Crystal & Symmetry & Method & Color coordinate L* & a* & CIE 1976 b* coordinate & Metric chroma C*_ab \\
\hline
CaPdGa & Pnma & r2SCAN & 81 & 4 & 7 & 8 \\
SrPd3In2 & P63/mmc & r2SCAN & 76 & 3 & 4 & 5 \\
W3GaAl3Ge2 & C2 & r2SCAN & 72 & 2 & 2 & 3 \\
Ca3Zn4In2 & C2/m, No. 12 & r2SCAN & 83 & 0.00 & 10 & 10 \\
WCoP & Pnma, No. 62 & r2SCAN & 78 & -1 & 5 & 5 \\
Y3Ag4Ge2Si2 & Immm, No. 71 & r2SCAN & 74 & 0.00 & 0.00 & 0.00 \\
Ta3SiN & Cmcm & r2SCAN & 77 & 3 & 0.00 & 3 \\
MoRu2Zn & P4/mmm & r2SCAN & 82 & -3 & 2 & 3 \\
La2TiIr3Ge4 & P-4m2, No. 115 & r2SCAN & 74 & -1 & 2 & 3 \\
NbSi & Pnma, No. 62 & r2SCAN & 76 & 4 & 6 & 7 \\
Zr3InN & C2/m, No. 12 & r2SCAN & 77 & 0.00 & 0.00 & 0.00 \\
Sc4AgGa3 & P4/mmm, No. 123 & r2SCAN & 78 & 1 & 5 & 5 \\
In2GaBi & P2_1/m, No. 11 & r2SCAN+rVV10 & 93 & 0.00 & 0.00 & 0.00 \\
ScNi12B6 & R-3m & r2SCAN & 77 & 2 & 4 & 5 \\
Zr2PdC & Cmcm & r2SCAN & 74 & 6 & 3 & 7 \\
BaSn5 & Immm & r2SCAN & 88 & 0.00 & 0.00 & 1 \\
ZrTiInAl & P4mm & r2SCAN & 74 & 1 & 0.00 & 1 \\
TiPd2In2 & Pmmn & r2SCAN & 79 & 0.00 & 2 & 2 \\
Rh4SiSb3 & Pm, No. 6 & r2SCAN & 77 & -1 & 4 & 4 \\
HfPt2Zn & Pmmn & r2SCAN & 77 & 1 & 4 & 4 \\
Ba2Cu12Zn5 & R-3m, No. 166 & r2SCAN & 87 & 3 & 9 & 9 \\
zinc germanium arsenide & P-4m2, No. 115 & r2SCAN & 64 & 1 & -3 & 3 \\
SrRh2SnSb & P4/nmm & r2SCAN & 76 & 2 & 7 & 7 \\
ZrIn5 & P4/mmm & r2SCAN & 90 & -2 & -3 & 4 \\